r2SCAN+rVV10 gives CsIr₂Sb₂ (I4/mmm) a DOS at E_F of 0.29 per eV per atom.
r²SCAN predicts that Ba₈Rh₂Pd (C2/m) has a cohesive energy E_c of 3.09 eV atom⁻¹ and a crystal density of 4.55 g/cc.
r²SCAN predicts that Ba₂SrGe₂ (Immm) has an ε″ (interband, 0.5 eV) of 6.8, an ε″ (interband, 0.75 eV) of 9.2, an ε″ (interband, 1 eV) of 8.9, an ε″ (interband, 1.25 eV) of 9.7, an ε″ (interband, 1.5 eV) of 17 and an ε″ (interband, 2 eV) of 17.
PBEsol+DMFT at 600 K with a fixed double counting gives BaV₄O₉ (P2/c) (double counting: fixed, bands: pbesol, kelvin: 600) a magnetic-ion contribution to the states at the poorer edge of the DMFT gap (0 if there is no gap or a wide band sets it) of 0.00 %.